Calculated properties

## Mg(fluoropyrazine)[Pt(CN)4] at +0.9% strain
PBE-D4 results
binding energy of SO2: 68.6 kJ/mol
binding energy of CO2: 38.0 kJ/mol
calculated density: 1.70 g/cm³
D_f: 4.2 Å